* ZrCo3Ge3 (Cmmm): r²SCAN total spin moment 0.13 μB/formula unit
* cadmium cyanamide (R-3m, rhombohedral): HSE net magnetic moment 0.00 μB/formula unit